First-principles data

| Compound | Space group | Method | Energy of the highest-frequency phonon mode [meV] |
|---|---|---|---|
| Sc3NiC4 | Immm | r²SCAN | 130 |
| Au1 Bi1 Yb1 | P6₃mc, No. 186 | r²SCAN | 15 |
| NbPSe | Immm | r²SCAN | 49 |
| Mg2 Pt1 | I4/mcm, No. 140 | r²SCAN | 43 |
| Mg1 P1 Pt5 | P4/mmm, No. 123 | r²SCAN | 41 |